Simulation summary

* Al4GaIr3La2 [No. 115], 193Ir nuclear gamma resonance (NGR) spectrum: r²SCAN site-averaged isomer shift δIS (rel. to Ir metal) 1.27 mm/s
* Sn2Ir3Ge2 [No. 12], 193Ir nuclear gamma resonance (NGR) spectrum: r²SCAN site-averaged isomer shift δIS (rel. to Ir metal) -0.32 mm/s
* Ir12LaB6 [No. 166], 193Ir nuclear gamma resonance (NGR) spectrum: r²SCAN site-averaged isomer shift δIS (rel. to Ir metal) -0.33 mm/s